Compound, Space group, Case, Theory, Result
MgSc2O4, No. 63, -, MACE-MPA-0 (machine-learned potential), lowest q = 0 optical phonon frequency ν_opt (minus sign if imaginary) -32.34 1/cm
Ba3Mg3AsN2H3, R3, -, HSE, lowest q = 0 optical phonon frequency ν_opt (minus sign if imaginary) 50.56 1/cm
Ba3Al2MoO9, P-3m1, at 4 GPa, PET-OMAD-S (machine-learned potential), lowest q = 0 optical phonon frequency ν_opt (minus sign if imaginary) 116.8 1/cm
InAl3NSb3, R3m, -, r²SCAN, lowest q = 0 optical phonon frequency ν_opt (minus sign if imaginary) 36.89 1/cm
YSH, P63/mmc, -1% biaxial strain in the (11-20) plane, PET-OMat-S (machine-learned potential), lowest q = 0 optical phonon frequency ν_opt (minus sign if imaginary) 124.1 1/cm
Sn7Si, No. 160, -, GFN1-xTB (tight binding), lowest q = 0 optical phonon frequency ν_opt (minus sign if imaginary) 21.48 1/cm
Y2CN2O2, No. 194, +1.5% uniaxial deformation along [0001], r²SCAN, lowest q = 0 optical phonon frequency ν_opt (minus sign if imaginary) 27.77 1/cm; one-third of the trace of the high-frequency dielectric tensor 3.795; directionally averaged long-wavelength refractive index 1.948; birefringence Δn (n_e − n_o) 0.280
Cs2MgBrClI2, Immm, -, r2SCAN+D4, lowest q = 0 optical phonon frequency ν_opt (minus sign if imaginary) 32.89 1/cm; one-third of the trace of the high-frequency dielectric tensor 3.054; directionally averaged long-wavelength refractive index 1.748
NbPtCu4, No. 216, "biaxial ε_∥ = -1.6%, (110) plane", r²SCAN, lowest q = 0 optical phonon frequency ν_opt (minus sign if imaginary) 100.6 1/cm
Ti2Ta2C3, No. 12, in the Cr2Ta2C3 lattice, PET-OMat-S (machine-learned potential), lowest q = 0 optical phonon frequency ν_opt (minus sign if imaginary) 148.1 1/cm
Sr2Cu, No. 140, -, GGA-PBEsol, lowest q = 0 optical phonon frequency ν_opt (minus sign if imaginary) -44.08 1/cm
Ti4In3, No. 191, -, HSE03, lowest q = 0 optical phonon frequency ν_opt (minus sign if imaginary) 58.27 1/cm
SrHfO3, No. 63, -, r²SCAN, lowest q = 0 optical phonon frequency ν_opt (minus sign if imaginary) -76.67 1/cm; one-third of the trace of the high-frequency dielectric tensor 4.081; directionally averaged long-wavelength refractive index 2.020
Ga4AlP2As3, No. 160, -, r²SCAN, lowest q = 0 optical phonon frequency ν_opt (minus sign if imaginary) 48.64 1/cm
InAlGa2TeSe3, No. 8, "under biaxial strain of +1.6% in the (100) plane, other dimensions fixed", HSE06+D3(BJ), lowest q = 0 optical phonon frequency ν_opt (minus sign if imaginary) 48.73 1/cm
zinc-blende BeS, No. 216, "under biaxial strain of +3% in the (001) plane, other dimensions fixed", PET-OMat-S (machine-learned potential), lowest q = 0 optical phonon frequency ν_opt (minus sign if imaginary) 508.3 1/cm